Q: What does PET-MAD-S 1.6 (machine-learned potential) give for Pb₆SeS₂Te₃ in #8?
A: The cell volume is 756.2 Å³ and the number of formula units Z is 2.

Q: What does DFT (PBEsol) give for LiAgAl₂S₄ (lithium silver aluminum sulfide) in #82?
A: The cell volume is 321.7 Å³ and the number of formula units Z is 2.

Q: What does r2SCAN meta-GGA give for Fe5B3 in I4/mcm?
A: The cell volume is 286.7 Å³, the number of atoms in the cell is 32 and the volume per atom is 8.960 Å³.

Q: What does r2SCAN+rVV10 give for Na₃TlLa₄Se₈ (sodium thallium lanthanum selenide) in #166?
A: The cell volume V (hexagonal axes, Z = 3) is 1405 Å³.

Task: estimate the OFR2 result for Cu₃PS₄ in #31.
Answer: cell volume V (16 atoms) 271.2 Å³

Task: estimate the r2SCAN+rVV10 result for RbBaP in P4/nmm.
Answer: cell volume 242.8 Å³ and number of formula units Z 2

Task: estimate the TPSS result for Mg₂HfO₄ (magnesium hafnium oxide) in #12.
Answer: volume of the conventional unit cell (14 atoms) 180.6 Å³ and volume per atom 12.90 Å³

Q: What does r2SCAN meta-GGA give for RbCr(SO4)2 in C2/m?
A: The unit-cell volume is 364.6 Å³ and the number of atoms in the cell is 24.

Task: estimate the r2SCAN meta-GGA result for Ga₂InP₃ (gallium indium phosphide) in #156.
Answer: unit cell volume 132.3 Å³ and number of atoms in the cell 6

Q: What does r2SCAN meta-GGA give for Ag₈In₃Sn intermetallic in #160?
A: The unit-cell volume (hexagonal axes) is 724.4 Å³, the number of formula units Z is 3 and the volume per atom is 20.12 Å³.

Q: What does r2SCAN+U give for Pb₂PuO₅ (lead plutonium oxide) in #12?
A: The volume of the unit cell (16 atoms) is 272.0 Å³.

Q: What does MACE-MPA-0 (machine-learned potential) give for HgLu₂O₄ (mercury lutetium oxide) in #139?
A: The unit-cell volume (14 atoms) is 215.6 Å³.

Task: estimate the r2SCAN meta-GGA result for BaPd₂P₂ (barium palladium phosphide) in #123.
Answer: conventional cell volume (Z = 1) 104.5 Å³ and volume per atom 20.91 Å³

Task: estimate the HSEsol result for Cs₂PdCl₆ (cesium palladium chloride) in #225.
Answer: volume of the conventional unit cell 1069 Å³ and number of formula units Z 4

Task: estimate the r2SCAN+rVV10 result for ZnBeSe₂ (zinc beryllium selenide) in #122.
Answer: unit-cell volume (16 atoms) 312.8 Å³ and volume per atom 19.55 Å³

Q: What does r2SCAN meta-GGA give for BaS in Pm-3m?
A: The conventional cell volume (2 atoms) is 56.39 Å³ and the volume per atom is 28.19 Å³.

Task: estimate the r2SCAN meta-GGA result for RuCo3PdSi10 in Imm2.
Answer: cell volume 407.1 Å³ and number of atoms in the cell 30

Task: estimate the PBE+D3(BJ) result for W₃NbS₄Se₄ in #187.
Answer: cell volume V (Z = 1) 226.2 Å³

Task: estimate the PBE+D3 result for L21 Pd₂ZrIn.
Answer: cell volume (16 atoms) 280.5 Å³ and volume per atom 17.53 Å³

Q: What does DFT (PBE) give for WN₂ (tungsten nitride) in #164?
A: The unit cell volume (Z = 1) is 45.33 Å³.

Task: estimate the MACE-MPA-0+D3(BJ) (machine-learned potential) result for AgHfPO₅ in #15.
Answer: cell volume 425.4 Å³, number of atoms in the cell 32 and volume per atom 13.29 Å³

Task: estimate the vdW-DF-cx result for Al₄PbSi (aluminum lead silicide) in #160.
Answer: cell volume V (hexagonal axes, 18 atoms) 380.8 Å³

Q: What does r2SCAN+rVV10 give for Na₂BeSnSe₄ (sodium beryllium tin selenide) in #5?
A: The unit cell volume (Z = 2) is 401.6 Å³ and the volume per atom is 25.10 Å³.

Task: estimate the HSE06 hybrid DFT result for BaLa₃Pd intermetallic in #107.
Answer: unit-cell volume (10 atoms) 403.1 Å³ and volume per atom 40.31 Å³